Q: What does r²SCAN+rVV10 give for Na4Li7CuP4 (P-43m)?
A: The unit cell volume is 233.8 Å³, the number of atoms in the cell is 16 and the volume per atom is 14.61 Å³.